{"compound": "stannite copper zinc germanium sulfide", "space_group": "I-42m, tetragonal", "method": "r²SCAN", "cell volume V (16 atoms) [Å³]": 296.3, "volume per atom [Å³]": 18.52}
{"compound": "In2AlO4", "space_group": "P-1, triclinic", "method": "r²SCAN", "cell volume V (14 atoms) [Å³]": 176.1}
{"compound": "MgAl4O7", "space_group": "C2/c, monoclinic", "method": "r²SCAN", "cell volume V [Å³]": 540.5, "number of formula units Z": 4, "volume per atom [Å³]": 11.26}
{"compound": "SrPdAgGe2", "space_group": "F222, orthorhombic", "method": "GGA-PBEsol", "cell volume V (Z = 4) [Å³]": 400.7}